DFT results

ditantalum pentoxide in Pmmn by r²SCAN shifted to the HSE06 gap → refractive index in the long-wavelength limit 2.08, clamped-ion dielectric permittivity ε(∞) 4.32, n(589 nm) 2.14, optical anisotropy Δn in the long-wavelength limit 0.252, birefringence at 589 nm 0.291, constringence 25; vs experiment: Ta2O5 (phase not stated): refractive index = 2.28 (at 400 nm), electronic permittivity = 4.8
Ba2AlWO6 in I4/mmm by hybrid DFT (HSE06) → theoretical direct gap E$_{g}$^dir 1.29 eV
Ca$_{2}$Ir$_{3}$PdGa$_{4}$ in P-4m2 by DFT (r2SCAN) → electronic density of states N(E$_{F}$) with SO coupling 0.36 per eV per atom
dihafnium nitride in R-3m by DFT (r2SCAN) → σ$_{abs}$/V for a small spherical nanoparticle in water at λ = 400–700 nm 18 μm²/μm³, σ$_{abs}$/V for a small spherical nanoparticle in water at λ = 700–1350 nm 6.5 μm²/μm³
Y3HfN4 in Cmmm by DFT (r2SCAN) → average on-site force constant of Y 224 N/m, average on-site force constant of Hf 208 N/m, average on-site force constant of N 164 N/m
LiCoFeO4 in Imma by r²SCAN+U → unsigned quadrupole coupling constant (QCC) of Co 10.4 MHz, highest ν$_{NQR}$(Co) 2.06 MHz, principal component of the electric field gradient at the iron site 14.9 ×10²¹ V/m², electric field gradient asymmetry η at the iron nucleus 0.00
Tl$_{2}$SrSb$_{4}$Si$_{4}$O$_{20}$ in P-31m, temperature: 300 by Boltzmann equation in r²SCAN+rVV10 → average lattice thermal conductivity at 300 K from the Boltzmann transport equation with r2SCAN 7.98 W m-1 K-1, κ$_{lat}$ along the lowest-conductivity axis (T = 300 K, BTE, r²SCAN) 0.50 W m-1 K-1, ratio of maximum to minimum directional lattice thermal conductivity at 300 K from the Boltzmann transport equation with the r2SCAN functional 23.41, average phonon broadening relative to mode frequency at 300 K from the BTE with the r2SCAN functional 1.20 %, fractional contribution of intermode tunnelling to κ$_{ph}$ at T = 300 K from the phonon Boltzmann equation in r2SCAN 4.00 %
KBaAs in P6$_{3}$/mmc by optPBE-vdW → hole effective mass m$_{h}$* harmonically averaged over directions 0.203 m₀
Y2Ni3Ge in R-3m by DFT (r2SCAN) → Y 4d contribution to N(E$_{F}$) in states per eV per Y atom 0.58, Ni 3d contribution to N(E$_{F}$) in states per eV per Ni atom 0.43, Ge 4s contribution to N(E$_{F}$) in states per eV per Ge atom 0.038, Ge 4p contribution to N(E$_{F}$) in states per eV per Ge atom 0.26
amorphous Sn79Si13Zn8 oxide by r²SCAN+rVV10 (remark: a learned potential made the glass) → volumetric mass density 5.91 g cm⁻³
Ni2PtF8 in C2/m by r²SCAN+U → total magnetic moment per atom 0.00 μ_B/atom
MnFeO$_{3}$ in Ibca by r²SCAN+U → bulk modulus 185 GPa